Calculated properties

Crystal & Space group & Method & Remark & Result & measured \\
\hline
AlNSCl3 & P21/c & r2SCAN+rVV10 & - & energy above the convex hull 180 meV atom⁻¹; E$_{coh}$ 3.66 eV per atom; crystal density 2.11 g cm⁻³ & - \\
InTa2F11 & Ibam & r²SCAN & - & energy above the convex hull 45 meV atom⁻¹; E$_{coh}$ 5.23 eV per atom; crystal density 4.47 g cm⁻³; SOC-corrected formation energy -3.226 eV per atom & - \\
bismuth gallium selenide (BiGaSe$_3$) & P2$_1$/m, no. 11 & r2SCAN+rVV10 & - & energy above the convex hull 102 meV atom⁻¹; E$_{coh}$ 3.20 eV per atom; crystal density 5.72 g cm⁻³; SOC-corrected formation energy -0.411 eV per atom & - \\
Ca$_2$SnGeSe$_4$ & P2/m, no. 10 & r2SCAN+rVV10 & - & energy above the convex hull 103 meV atom⁻¹; E$_{coh}$ 4.09 eV per atom; crystal density 4.77 g cm⁻³; SOC-corrected formation energy -1.241 eV per atom & - \\
potassium lanthanum promethium telluride (K$_3$La$_2$PmTe$_6$) & C2/m, no. 12 & r2SCAN+rVV10 & 4f levels left out & energy above the convex hull 1 meV atom⁻¹; crystal density 4.79 g cm⁻³; SOC-corrected formation energy -1.708 eV per atom & - \\
rubidium ytterbium bismuth phosphide (Rb$_2$Yb$_2$BiP) & P4mm, no. 99 & r2SCAN+rVV10 & - & energy above the convex hull 122 meV atom⁻¹; E$_{coh}$ 2.90 eV per atom; crystal density 5.77 g cm⁻³; SOC-corrected formation energy -0.832 eV per atom & - \\
C$_{16}$H$_{11}$F$_3$N$_2$O$_3$ & P$\bar{1}$, no. 2 & r2SCAN+rVV10 & - & energy above the convex hull 363 meV atom⁻¹; E$_{coh}$ 5.14 eV per atom; crystal density 1.64 g cm⁻³ & - \\
barium calcium neptunium oxide (Ba$_2$CaNpO$_6$) & P2$_1$/c, no. 14 & r²SCAN & - & energy above the convex hull 0.0 meV atom⁻¹; E$_{coh}$ 6.06 eV per atom; crystal density 6.65 g cm⁻³; SOC-corrected formation energy -3.339 eV per atom & Ba2CaNpO6 (phase not stated): formation enthalpy = -3159.3 kJ/mol, or -3.2744 eV/atom (298.15 K) \\